Computed values

| compound | symmetry | method | remark | result |
|---|---|---|---|---|
| SnO2 | P6_3mc | PBE+D3(BJ) | - | unit cell volume (Z = 2) 79.63 Å³ |
| Ge5P12Se5 | P21/m | r²SCAN+rVV10 | - | volume of the unit cell 1052 Å³; number of atoms in the cell 44; volume per atom 23.92 Å³ |
| Ta3Se2S2 | Cm | MACE-MPA-0 (machine-learned potential) | - | unit cell volume (Z = 2) 259.0 Å³ |
| Sc4CuAg2 | I4/mmm | DFT-r2SCAN | - | unit cell volume (Z = 2) 276.9 Å³ |
| InAl3P2SbAs | Cm | DFT-PBEsol | - | volume of the conventional unit cell 387.6 Å³; number of formula units Z 2 |
| PbSnO2Cl2 | Pc | rev-vdW-DF2 | - | volume of the unit cell (Z = 2) 253.3 Å³ |
| C20H10Cl2N2O2 | P-1 | r²SCAN+rVV10 | - | unit-cell volume (Z = 1) 354.2 Å³; volume per atom 9.840 Å³ |
| La2Co3Ni | R-3m | DFT-r2SCAN | doubtful: it relaxed to a cell whose proportions differ from the given one's by over 8% | conventional cell volume (hexagonal axes, 18 atoms) 304.2 Å³ |
| Cs8AgCu16V7Se32 | P1 | r²SCAN+rVV10 | - | unit-cell volume (64 atoms) 1652 Å³ |
| CdHgSTe | P3m1 | Stillinger-Weber (force field) | - | unit cell volume (4 atoms) 116.0 Å³ |
| Li2MgNi3H9 | P-3m1 | DFT-r2SCAN | - | unit cell volume (Z = 1) 102.6 Å³; volume per atom 6.840 Å³ |
| TiTa7Fe4Ir6Sn8 | R3m | DFT-r2SCAN | - | unit-cell volume (hexagonal axes, 78 atoms) 1418 Å³ |
| HfSiO4 | P-42_1m | DFT-PBEsol | - | conventional cell volume 120.1 Å³; number of formula units Z 2 |
| SnPtS2Se2 | P2/m | PET-OMat-S+D3(BJ) (machine-learned potential) | - | cell volume 128.4 Å³; number of formula units Z 1 |
| Ni4Pt3 | R3 | DFT-r2SCAN | - | unit cell volume (hexagonal axes, 21 atoms) 270.1 Å³ |
| BC2O | P2221 | PW91 | - | cell volume (8 atoms) 57.92 Å³ |
| TiMo2TaSi4 | Pmm2 | DFT-PBEsol | - | conventional cell volume (8 atoms) 117.2 Å³; volume per atom 14.65 Å³ |
| CaAuP | Cmcm | DFT-HSE06 | - | volume of the conventional unit cell 250.5 Å³; number of formula units Z 4 |
| Zr3CN2 | P-3m1 | DFT-PBEsol | - | unit cell volume 72.71 Å³; number of formula units Z 1; volume per atom 12.12 Å³ |
| LiGaTe2 | R-3m | r²SCAN+D4 | - | unit cell volume (hexagonal axes, 12 atoms) 292.6 Å³ |
| FrKBr2 | R-3m | r²SCAN+rVV10 | - | unit cell volume (hexagonal axes) 501.5 Å³; number of formula units Z 3; volume per atom 41.79 Å³ |
| CuAl8 | I4/mmm | DFT-HSE06 | - | unit cell volume (Z = 2) 283.4 Å³ |
| Pd4Sb4Te3Se | R3 | DFT-r2SCAN | - | unit cell volume (hexagonal axes, 36 atoms) 847.0 Å³ |
| CaNi12P6 | R-3m | DFT-r2SCAN | - | cell volume V (hexagonal axes, Z = 3) 715.4 Å³; volume per atom 12.55 Å³ |
| wurtzite InN | P6_3mc | DFT (LDA) | - | volume of the conventional unit cell 60.43 Å³; number of atoms in the cell 4 |
| MgTeCl6 | R-3 | r²SCAN+rVV10 | - | unit cell volume (hexagonal axes) 1271 Å³; number of formula units Z 6; volume per atom 26.48 Å³ |
| Li2AgSn | F-43m | DFT-PBEsol | - | unit cell volume 272.2 Å³; number of atoms in the cell 16; volume per atom 17.02 Å³ |
| Mg3PtZn2 | P4/mmm | MACE-MPA-0 (machine-learned potential) | - | unit cell volume 102.6 Å³; number of formula units Z 1 |
| Bi4Sb2SeTe8 | Cm | SevenNet-0+D3(BJ) (machine-learned potential) | - | volume of the unit cell 968.0 Å³; number of formula units Z 2 |
| Cu4SnSb | P4mm | DFT-r2SCAN | - | unit cell volume (Z = 1) 95.37 Å³ |
| BaMo2WSe3 | P2_1/m | PET-MAD-S 1.6 (machine-learned potential) | - | volume of the unit cell 320.1 Å³; number of atoms in the cell 14 |
| MgSc2Pd3 | P-3m1 | DFT-r2SCAN | - | unit cell volume (Z = 2) 207.1 Å³ |